DFT results

Q: What does r2SCAN give for Be2Ir2CoFeSi2 (P-4m2, No. 115)?
A: The average interband ε₂ between 800 and 2500 nm is 17.